Computed values

Cu₂PrNaF₈ in I422 / r²SCAN / net magnetisation without the 4f contribution: 0.00 μB per formula unit
Lu₂(CN₂)₃ (lutetium carbodiimide) in R32 / r²SCAN / powder d_eff: 2.53 pm/V / maximum second-order NLO coefficient d for co-polarized fundamental and SH waves: 3.67 pm/V / Miller δ: 0.136 pm/V
PtLaI in P-3m1, two-dimensional crystal, 1-layer slab / vdW-DF-cx / surface electron affinity χ: 3.81 eV
Mn₂Pt₃Co₄ in C2/m, biaxial ε_∥ = -2.4%, (001) plane / r²SCAN / magnetization M: 1.81 μ_B/atom